According to r²SCAN, tetragonal AuIn<sub>2</sub>PtSr (space group P4/nmm, tetragonal) has a N_4d(E<sub>F</sub>) of Sr in states/(eV·Sr atom) of 0.53, a N_5d(E<sub>F</sub>) of Pt in states/(eV·Pt atom) of 0.22, a N_5d(E<sub>F</sub>) of Au in states/(eV·Au atom) of 0.080, a N_5s(E<sub>F</sub>) of In in states/(eV·In atom) of 0.059 and a N_5p(E<sub>F</sub>) of In in states/(eV·In atom) of 0.57.
At the r²SCAN level, a random mixed crystal of Cu<sub>0.5</sub>Ag<sub>0.5</sub>AlSe<sub>2</sub> (space group I-42d, tetragonal) shows a mixing enthalpy of 9.0 meV per atom, a regular solution parameter Ω of 0.144 eV per shared site, a density of 4.87 g cm⁻³ and a volume in excess of the Vegard's law prediction of -0.2 %.
According to r²SCAN, tetragonal In<sub>4</sub>PtZn (space group P4/mmm, tetragonal) has an intensity reflection coefficient at 450 nm of 75 %, an intensity reflection coefficient at 550 nm of 71 %, an intensity reflection coefficient at 633 nm of 68 % and an intensity reflection coefficient at 650 nm of 68 %.
According to r²SCAN, monoclinic HfN<sub>4</sub>NbSc<sub>2</sub> (space group P2/m, monoclinic) has an unsigned quadrupole coupling constant (QCC) of Nb of 11.6 MHz and a highest zero-field quadrupole resonance frequency of the Nb nuclei of 1.81 MHz.
According to r²SCAN, monoclinic Rh<sub>2</sub>Sn<sub>3</sub>Y<sub>2</sub> (space group C2/m, monoclinic) (remark: metallic, and in good metals electrons carry most of the heat) has a B/G ratio of 2.34, a longitudinal wave velocity of 4.57 km/s, a transverse sound velocity of 2.38 km/s, an average speed of sound of 2.67 km/s, a Debye temperature (Θ<sub>D</sub>) of 285 K and a minimum phonon thermal conductivity of 0.67 W/(m·K).
According to r²SCAN, SrSnWO6 (space group P-31c) has a highest LO frequency of the IR-active modes of 715 cm^-1.
At the r²SCAN level, the (001) orthorhombic Ag<sub>4</sub>Bi<sub>2</sub>O<sub>5</sub> surface (space group Pnna, orthorhombic) (outermost layer Bi<sub>2</sub>O<sub>2</sub>, subsurface Ag (out of AgO), O (out of AgO) and 2 O, from the bulk band edges) shows a surface IP of 4.58 eV.
According to r²SCAN, BaSrPt2Sn4 (space group Amm2) has a single-crystal elastic constant C11 of 95.6 GPa, a single-crystal elastic constant C12 of 68.1 GPa, a single-crystal elastic constant C13 of 35.0 GPa, a single-crystal elastic constant C22 of 120 GPa, a single-crystal elastic constant C23 of 39.9 GPa and a single-crystal elastic constant C33 of 67.8 GPa.
At the r²SCAN level, tetragonal SrZn<sub>2</sub> (space group I4<sub>1</sub>/amd, tetragonal) (remark: metallic, and in good metals electrons carry most of the heat) shows an electronic thermal conductivity κ<sub>e</sub> at 300 K estimated using the Wiedemann-Franz law of 23 W/(m·K), a B/G ratio of 4.62, a longitudinal wave velocity of 3.28 km/s, a transverse sound velocity of 1.34 km/s, an average speed of sound of 1.52 km/s, a Debye temperature (Θ<sub>D</sub>) of 154 K and a minimum phonon thermal conductivity of 0.39 W/(m·K).
At the r²SCAN+D3(BJ) level, a Se<sub>S</sub> center in rhombohedral PS<sub>2</sub>Zr<sub>2</sub> (space group R-3m, rhombohedral) (1 in 14) shows a lattice constant a of 3.678 Å, a cell length c of 26.77 Å, an average distance from the dopant site to its 3 nearest neighbors of 2.681 Å and a ΔV<sub>atom</sub>/V<sub>atom</sub> of 0.537 %.
At the r²SCAN level, Sr2Pt6GaGe (space group C2/m) shows a real part of the relative permittivity at 633 nm of 1.6 and an imaginary dielectric function ε<sub>2</sub>(633 nm) of 19.
According to r²SCAN, orthorhombic AuPd<sub>5</sub>Sc<sub>6</sub> (space group Cmmm, orthorhombic) has a lightness in the CIE L*a*b* color space of 70, a CIE 1976 a* coordinate of 11, a CIELAB b* of 28 and a colour coordinate C* (CIELAB) of 30.